DFT results

zinc-blende GaSb (F-43m) / GGA-PBE / unit cell volume (Z = 4): 240.0 Å³ / volume per atom: 30.01 Å³
KMgSbBr₄Cl₂ (C2) / WC / unit cell volume (Z = 2): 593.3 Å³
SrVI4 (P2/m) / rev-vdW-DF2 / unit cell volume (Z = 1): 225.8 Å³
Hf₄Ni (I4/mmm) / r²SCAN / unit cell volume (10 atoms): 195.7 Å³
NbMoInC (P-3m1) / r²SCAN / unit cell volume (Z = 2): 121.7 Å³
Ti4MoNi3 (Im-3m) / r²SCAN / unit cell volume: 222.7 Å³ / number of formula units Z: 2 / volume per atom: 13.92 Å³
PtTe2 (P-3m1) / DFT-LDA / unit cell volume (3 atoms): 70.50 Å³ / volume per atom: 23.50 Å³
GeB₄O₇ (Pmn2₁) / HSE / unit cell volume: 198.2 Å³ / number of formula units Z: 2